r²SCAN gives NiRuPt14 in Amm2 a hull distance of 48 meV atom⁻¹, a cohesive energy per atom of 5.64 eV per atom, a DOS at E_F of 1.33 per eV per atom, a Sommerfeld parameter γ from the bare DOS at E_F of 50.2 mJ/(mol K²), a volumetric mass density of 19.91 g/cm³ and a SOC-corrected formation energy of 0.022 eV per atom.
PBEsol+DMFT gives NiAuAg2 in R3m a coefficient of the T-linear term in the electronic heat capacity of 11.924 mJ/(mol K²).
r2SCAN+rVV10 gives Ag3HfCl8 in C222 a hull distance of 30 meV atom⁻¹, a cohesive energy per atom of 3.48 eV per atom, a DOS at E_F of 0.37 per eV per atom, a Sommerfeld parameter γ from the bare DOS at E_F of 10.3 mJ/(mol K²), a volumetric mass density of 4.39 g/cm³ and a SOC-corrected formation energy of -1.257 eV per atom.
r2SCAN+U gives HfMoO4 in C2/m a vibrational entropy at 50 K of 6.6 J/(mol K), a vibrational entropy at 100 K of 26.4 J/(mol K), a vibrational entropy at 200 K of 72.6 J/(mol K), a vibrational entropy at 298 K of 112.8 J/(mol K), a vibrational entropy at 600 K of 202.8 J/(mol K) and a vibrational entropy at 1000 K of 275.4 J/(mol K).
PBEsol+DMFT predicts that Ti2Au in I4/mmm has a coefficient of the T-linear term in the electronic heat capacity of 3.291 mJ/(mol K²).
r2SCAN+rVV10 gives Au5Sb4 in I4/m a hull distance of 113 meV atom⁻¹, a cohesive energy per atom of 3.28 eV per atom, a DOS at E_F of 0.47 per eV per atom, a Sommerfeld parameter γ from the bare DOS at E_F of 9.99 mJ/(mol K²), a volumetric mass density of 11.24 g/cm³ and a SOC-corrected formation energy of 0.088 eV per atom.
PBEsol+DMFT gives the (010) surface of Ti3Nb in Amm2 (6.3 Å film) a coefficient of the T-linear term in the electronic heat capacity of 22.436 mJ/(mol K²).
PET-OMAD-S (machine-learned potential) gives TaV2N3 in R32 an entropy at 298.15 K of 82.86 J/(mol K).
r²SCAN predicts that Sr2Cu15Ga2 in R-3m has a hull distance of 66 meV atom⁻¹, a cohesive energy per atom of 3.61 eV per atom, a DOS at E_F of 0.40 per eV per atom, a Sommerfeld parameter γ from the bare DOS at E_F of 18.1 mJ/(mol K²) and a volumetric mass density of 7.68 g/cm³.
a learned potential, harmonic, at constant volume, without any electrons' part, on a structure that the potential relaxed and DFT didn't gives LiAuGe2Cl6 in Pa-3 a harmonic heat capacity at 298 K by a learned potential of 230 J/(mol K).
r2SCAN+rVV10 predicts that ordered Mg0.5Hg0.5SnP2 in I-4 has a vibrational entropy at 50 K of 20.4 J/(mol K), a vibrational entropy at 100 K of 47.2 J/(mol K), a vibrational entropy at 200 K of 93.2 J/(mol K), a vibrational entropy at 298 K of 126.8 J/(mol K), a vibrational entropy at 600 K of 192.8 J/(mol K) and a vibrational entropy at 1000 K of 242.8 J/(mol K).
r2SCAN+rVV10 gives AgMnIn2Te4 in Fmm2 a hull distance of 91 meV atom⁻¹, a cohesive energy per atom of 3.07 eV per atom, a DOS at E_F of 0.24 per eV per atom, a Sommerfeld parameter γ from the bare DOS at E_F of 4.48 mJ/(mol K²), a volumetric mass density of 5.59 g/cm³ and a SOC-corrected formation energy of -0.316 eV per atom.
PBEsol+DMFT gives Mo3AlGa2Sb3 in Fmm2 (biaxially strained by -2.4% in the (100) plane, cell otherwise fixed) a coefficient of the T-linear term in the electronic heat capacity of 2.619 mJ/(mol K²).
r2SCAN+rVV10 gives Ba2Cu3AgSb4 in P-4m2 a hull distance of 12 meV atom⁻¹, a cohesive energy per atom of 3.68 eV per atom, a DOS at E_F of 0.33 per eV per atom, a Sommerfeld parameter γ from the bare DOS at E_F of 7.8 mJ/(mol K²), a volumetric mass density of 7.31 g/cm³ and a SOC-corrected formation energy of -0.561 eV per atom.
r²SCAN predicts that YSc3Mg3 in P63/m has a hull distance of 64 meV atom⁻¹, a cohesive energy per atom of 3.04 eV per atom, a DOS at E_F of 0.84 per eV per atom, a Sommerfeld parameter γ from the bare DOS at E_F of 13.79 mJ/(mol K²) and a volumetric mass density of 2.80 g/cm³.
r²SCAN predicts that TiSb2 in Pnma has a hull distance of 66 meV atom⁻¹, a cohesive energy per atom of 3.61 eV per atom, a DOS at E_F of 0.22 per eV per atom, a Sommerfeld parameter γ from the bare DOS at E_F of 1.59 mJ/(mol K²), a volumetric mass density of 7.35 g/cm³ and a SOC-corrected formation energy of -0.349 eV per atom.